formula  symmetry  system  observed  theory  remark  E_vac − E_VBM [eV]
Bi4 Ge1 S7(010) surface  Cm  terminated by Bi4 Ge1 S7 over Bi4 Ge1 S7, from the bulk band edges  -  hybrid DFT (HSE06)  -  5.2
F6 Ga1 Rh1(10-11) surface  R-3  terminated by half a plane of Ga over F, from the bulk band edges  -  hybrid DFT (HSE06)  -  8.4
K3 Li1 O7 P2(010) surface  C222_1  terminated by Li over half a plane of K and 2 O, from the bulk band edges  -  hybrid DFT (HSE06)  -  5.8
Ba1 Mn1 Pr2 S5(001) surface  I4/mcm  terminated by half a plane of S over BaMn, from the bulk band edges  -  DFT (r2SCAN)  4f levels left out  6.0
S1 Te1 W1  -  Bi substituting for Te in a sheet, 1 in 12  -  r2SCAN+rVV10  doubtful  5.0
Cd1 Na1 Sb1(001) surface  Pnma  terminated by Na over Sb, from the bulk band edges  -  r2SCAN+rVV10  -  3.4
wurtzstannite Cu2ZnGeS4(120) surface  -  terminated by CuS over ZnS and CuS, from the bulk band edges  -  DFT (r2SCAN)  -  4.9
CuCrO2  P63/mmc  (10-10) surface  -  r2SCAN+U  -  5.2
Bi1 K2 Na1(10-10) surface  P6_3/mmc  9.8 Å film  -  DFT (PBEsol)  -  2.5
orthorhombic CrVO4  Cmcm  (112) surface, ending in 2 O over O, from the bulk band edges  -  hybrid DFT (HSE06)  -  8.4
chalcopyrite CuGaSe2(110) surface  I-42d  terminated by CuGaSe2 over CuGaSe2, from the bulk band edges  -  DFT (r2SCAN)  -  5.1
ordered Sc0.125Ga0.875N(021) surface  Cm  terminated by ScGa3N4 over Ga4N4, from the bulk band edges  -  DFT (r2SCAN)  -  5.2
Br1 F2 K1 Pb1(110) surface  Cmcm  10.8 Å film  -  revTPSS  -  5.4
AgAlS2  Pna21  (100) surface, 6.6 Å film  -  optB88-vdW  -  5.8
quartz (SiO2)  P3_221  (10-10) face, terminated by Si over O, from the bulk band edges  SiO2 (amorphous): surface ionisation energy 9.4 eV  hybrid DFT (HSE06)  -  11.0
In2Ga3Sb5  I-4m2  (100) surface, 4.4 Å film  -  r2SCAN+rVV10  -  4.9